formula  symmetry  case  method  magnetic ions' share of the states at the poorer edge of the gap by DMFT, taken as 0 if there is no gap or a wide band sets it [%]
C2CaNi  Amm2  double counting: fixed, bands: pbesol, kelvin: 600  PBEsol+DMFT at 600 K with a fixed double counting  0.00